Calculations on Ti4VN4 (space group I4/m) with r²SCAN yield a convex hull distance ΔE_hull of 25 meV per atom, an E_coh per atom of 6.45 eV/atom, a Fermi-level density of states of 0.35 per eV per atom, a bare Sommerfeld coefficient of 7.47 mJ/(mol K²) and a ρ_calc of 5.35 g/cm³. With PBEsol+DMFT, we obtain for molybdenum diphosphide (MoP2) (space group Cmc21) (external pressure of 9 GPa) an electronic specific-heat coefficient γ of 1.362 mJ/(mol K²). With first-order quasi-harmonic phonons in HSE06 (with r2SCAN's k-mesh correction), we obtain for CaNdAl3O7 (space group Cmm2) an αL (directional avg., 300 K, HSE06) of 8.0 ×10⁻⁶ K⁻¹, an average linear CTE (300–1000 K, HSE06) of 9.4 ×10⁻⁶ K⁻¹, a HSE06-calculated mean Grüneisen constant at 300 K of 1.21, a HSE06 thermal pressure coefficient at 300 K of 2.75 MPa/K, a KR (300 K, HSE06) of 112.9 GPa and a constant-pressure heat capacity Cp at 300 K (HSE06) of 214 J/(mol K). Calculations on TiMn (space group P4/nmm) with PBEsol+DMFT yield an electronic specific-heat coefficient γ of 7.948 mJ/(mol K²). Calculations on CrRh3Pt2 (space group Cmmm) with r²SCAN yield a convex hull distance ΔE_hull of 68 meV per atom, an E_coh per atom of 5.33 eV/atom, a Fermi-level density of states of 1.19 per eV per atom, a bare Sommerfeld coefficient of 16.86 mJ/(mol K²), a ρ_calc of 14.73 g/cm³ and a ΔEf with SOC of -0.140 eV/atom. With PBEsol+DMFT, we obtain for Ir3Ni (space group P4/mmm) an electronic specific-heat coefficient γ of 11.148 mJ/(mol K²). Calculations on CdGa2GeAs4 (space group I-42m) with r2SCAN+rVV10, harmonic, at constant volume yield a harmonic heat capacity CV at 298 K (r2SCAN) of 186.4 J/(mol K). With r²SCAN, we obtain for Al5Se8 (space group F-43m) a convex hull distance ΔE_hull of 84 meV per atom, an E_coh per atom of 3.82 eV/atom, a Fermi-level density of states of 0.61 per eV per atom, a bare Sommerfeld coefficient of 18.7 mJ/(mol K²) and a ρ_calc of 4.47 g/cm³.